Computed values

With r²SCAN, we obtain for MgSnO3 in R3c (at 600 K) a lattice heat conductivity of 7.8 W/(m·K), a lattice thermal conductivity without isotope scattering of 7.9 W/(m·K), a lattice thermal conductivity of a polycrystal with 100 nm grains of 5.2 W/(m·K), a lattice thermal diffusivity of 2.3 mm²/s, a volumetric heat capacity at constant volume of 3.43 MJ/(m³ K) and an anharmonic phonon line width in % of frequency (heat-capacity-weighted average) of 2.5.
With r²SCAN, we obtain for IrPSe in Pca21 (at 300 K) an a-axis lattice thermal conductivity of 34 W/(m·K), a lattice thermal conductivity along the b axis of 27 W/(m·K) and a lattice thermal conductivity along [001] of 35 W/(m·K).
With r²SCAN, we obtain for YScW2N6 in No. 15 (at 300 K) a lattice heat conductivity of 8.0 W/(m·K), a lattice thermal conductivity without isotope scattering of 8.0 W/(m·K), a lattice thermal conductivity of a polycrystal with 100 nm grains of 4.5 W/(m·K), a lattice thermal diffusivity of 4.0 mm²/s, a volumetric heat capacity at constant volume of 2.02 MJ/(m³ K) and an anharmonic phonon line width in % of frequency (heat-capacity-weighted average) of 1.7.
Calculations on Ba2Ca2SbAsO in No. 107 (at 600 K) with r²SCAN+rVV10 yield a lattice heat conductivity of 1.6 W/(m·K), a lattice thermal conductivity without isotope scattering of 1.6 W/(m·K), a lattice thermal conductivity of a polycrystal with 100 nm grains of 1.2 W/(m·K), a lattice thermal diffusivity of 1.1 mm²/s, a volumetric heat capacity at constant volume of 1.44 MJ/(m³ K) and an anharmonic phonon line width in % of frequency (heat-capacity-weighted average) of 5.8.
With r²SCAN, we obtain for ZrF4 in No. 2 (at 300 K) a lattice heat conductivity of 2.9 W/(m·K), a lattice thermal conductivity without isotope scattering of 2.9 W/(m·K), a lattice thermal conductivity of a polycrystal with 100 nm grains of 2.5 W/(m·K), a lattice thermal diffusivity of 1.1 mm²/s, a volumetric heat capacity at constant volume of 2.74 MJ/(m³ K) and an anharmonic phonon line width in % of frequency (heat-capacity-weighted average) of 5.2.
Calculations on ZnAlSbTe in R3m (at 300 K) with r²SCAN+rVV10 yield a lattice heat conductivity of 16 W/(m·K), a lattice thermal conductivity without isotope scattering of 17 W/(m·K), a lattice thermal conductivity of a polycrystal with 100 nm grains of 7.2 W/(m·K), a lattice thermal diffusivity of 12 mm²/s, a volumetric heat capacity at constant volume of 1.35 MJ/(m³ K) and an anharmonic phonon line width in % of frequency (heat-capacity-weighted average) of 0.67.
Calculations on KBiP2S6 in P21 (at 300 K) with r²SCAN yield an a-axis lattice thermal conductivity of 0.59 W/(m·K), a lattice thermal conductivity along the b axis of 0.52 W/(m·K) and a lattice thermal conductivity along [001] of 0.40 W/(m·K).
With r²SCAN, we obtain for Na2SiO3 in No. 36 (at 600 K) a lattice heat conductivity of 3.0 W/(m·K), a lattice thermal conductivity without isotope scattering of 3.0 W/(m·K), a lattice thermal conductivity of a polycrystal with 100 nm grains of 2.6 W/(m·K), a lattice thermal diffusivity of 1.0 mm²/s, a volumetric heat capacity at constant volume of 2.93 MJ/(m³ K) and an anharmonic phonon line width in % of frequency (heat-capacity-weighted average) of 6.0.
Calculations on Ba3Ga3NbSi2O14 in No. 150 (at 600 K) with r²SCAN yield a lattice heat conductivity of 1.6 W/(m·K), a lattice thermal conductivity without isotope scattering of 1.6 W/(m·K), a lattice thermal conductivity of a polycrystal with 100 nm grains of 1.4 W/(m·K), a lattice thermal diffusivity of 0.62 mm²/s, a volumetric heat capacity at constant volume of 2.64 MJ/(m³ K) and an anharmonic phonon line width in % of frequency (heat-capacity-weighted average) of 5.6.
Calculations on fcc Cu (at 600 K) with r²SCAN (remark: metallic, and in good metals electrons carry most of the heat; by r2SCAN, their part is 430 W/(m K) at 300 K; the lattice part leaves out scattering by electrons, so may be too high) yield a lattice heat conductivity of 7.2 W/(m·K), a lattice thermal conductivity without isotope scattering of 7.3 W/(m·K), a lattice thermal conductivity of a polycrystal with 100 nm grains of 6.6 W/(m·K), a lattice thermal diffusivity of 2.0 mm²/s, a volumetric heat capacity at constant volume of 3.57 MJ/(m³ K) and an anharmonic phonon line width in % of frequency (heat-capacity-weighted average) of 3.4.
Calculations on CuGa5Se8 in No. 111 (at 600 K) with r²SCAN yield a lattice heat conductivity of 3.1 W/(m·K), a lattice thermal conductivity without isotope scattering of 3.1 W/(m·K), a lattice thermal conductivity of a polycrystal with 100 nm grains of 2.0 W/(m·K), a lattice thermal diffusivity of 1.8 mm²/s, a volumetric heat capacity at constant volume of 1.71 MJ/(m³ K) and an anharmonic phonon line width in % of frequency (heat-capacity-weighted average) of 2.4.
With r²SCAN, we obtain for Ga2SiS in No. 122 (at 600 K) an a-axis lattice thermal conductivity of 5.8 W/(m·K), a lattice thermal conductivity along the b axis of 5.8 W/(m·K) and a lattice thermal conductivity along [001] of 6.0 W/(m·K).
Calculations on ZnGaCrO4 in Imma (at 600 K) with r²SCAN+U yield a lattice heat conductivity of 12 W/(m·K), a lattice thermal conductivity without isotope scattering of 12 W/(m·K), a lattice thermal conductivity of a polycrystal with 100 nm grains of 6.7 W/(m·K), a lattice thermal diffusivity of 3.3 mm²/s, a volumetric heat capacity at constant volume of 3.69 MJ/(m³ K) and an anharmonic phonon line width in % of frequency (heat-capacity-weighted average) of 2.3.
Calculations on MgMn2O4 in No. 88 (at 300 K) with r²SCAN+U yield an a-axis lattice thermal conductivity of 15 W/(m·K), a lattice thermal conductivity along the b axis of 15 W/(m·K) and a lattice thermal conductivity along [001] of 17 W/(m·K).
With r²SCAN+U, we obtain for Ba2Fe2Ti4O13 in No. 12 (at 300 K) an a-axis lattice thermal conductivity of 3.0 W/(m·K), a lattice thermal conductivity along the b axis of 5.0 W/(m·K) and a lattice thermal conductivity along [001] of 3.5 W/(m·K).
With r²SCAN, we obtain for LaAgOTe in No. 129 (at 300 K) a lattice heat conductivity of 1.4 W/(m·K), a lattice thermal conductivity without isotope scattering of 1.4 W/(m·K), a lattice thermal conductivity of a polycrystal with 100 nm grains of 1.2 W/(m·K), a lattice thermal diffusivity of 0.80 mm²/s, a volumetric heat capacity at constant volume of 1.73 MJ/(m³ K) and an anharmonic phonon line width in % of frequency (heat-capacity-weighted average) of 7.2.
Calculations on chalcopyrite GaAs0.5P0.5 in No. 122 (at 300 K) with r²SCAN yield an a-axis lattice thermal conductivity of 41 W/(m·K), a lattice thermal conductivity along the b axis of 41 W/(m·K) and a lattice thermal conductivity along [001] of 40 W/(m·K). In experiments on GaAs0.5P0.5 (alloy, F-43m), the thermal conductivity is 14 W/(m K) (polycrystal, 273 K, Te-, Se- or Si-doped, n = 2-4e18 cm-3).
With r²SCAN+rVV10, we obtain for La3AgGeTe7 in P63 (at 600 K) an a-axis lattice thermal conductivity of 0.60 W/(m·K), a lattice thermal conductivity along the b axis of 0.60 W/(m·K) and a lattice thermal conductivity along [001] of 0.66 W/(m·K).
With r²SCAN+rVV10, we obtain for ordered Ba0.5Ca0.5Te in No. 166 (at 300 K) a lattice heat conductivity of 4.6 W/(m·K), a lattice thermal conductivity without isotope scattering of 4.7 W/(m·K), a lattice thermal conductivity of a polycrystal with 100 nm grains of 3.3 W/(m·K), a lattice thermal diffusivity of 4.2 mm²/s, a volumetric heat capacity at constant volume of 1.09 MJ/(m³ K) and an anharmonic phonon line width in % of frequency (heat-capacity-weighted average) of 1.4.
With r²SCAN, we obtain for PtRhF6 in P-1 (at 300 K) an a-axis lattice thermal conductivity of 11 W/(m·K), a lattice thermal conductivity along the b axis of 9.3 W/(m·K) and a lattice thermal conductivity along [001] of 14 W/(m·K).
Calculations on β-Zr2N2S (at 600 K) with r²SCAN yield an a-axis lattice thermal conductivity of 11 W/(m·K), a lattice thermal conductivity along the b axis of 11 W/(m·K) and a lattice thermal conductivity along [001] of 5.5 W/(m·K).
With r²SCAN+U, we obtain for CoIn2SnO6 in No. 146 (at 300 K) a lattice heat conductivity of 9.7 W/(m·K), a lattice thermal conductivity without isotope scattering of 9.8 W/(m·K), a lattice thermal conductivity of a polycrystal with 100 nm grains of 5.3 W/(m·K), a lattice thermal diffusivity of 3.6 mm²/s, a volumetric heat capacity at constant volume of 2.71 MJ/(m³ K) and an anharmonic phonon line width in % of frequency (heat-capacity-weighted average) of 1.8.
With r²SCAN, we obtain for SrAlRuO6 in No. 149 (at 600 K) an a-axis lattice thermal conductivity of 2.1 W/(m·K), a lattice thermal conductivity along the b axis of 2.1 W/(m·K) and a lattice thermal conductivity along [001] of 1.3 W/(m·K).
Calculations on Sr4SiP4 in No. 137 (at 300 K) with r²SCAN+rVV10 yield a lattice heat conductivity of 4.3 W/(m·K), a lattice thermal conductivity without isotope scattering of 4.3 W/(m·K), a lattice thermal conductivity of a polycrystal with 100 nm grains of 2.2 W/(m·K), a lattice thermal diffusivity of 3.0 mm²/s, a volumetric heat capacity at constant volume of 1.44 MJ/(m³ K) and an anharmonic phonon line width in % of frequency (heat-capacity-weighted average) of 2.1.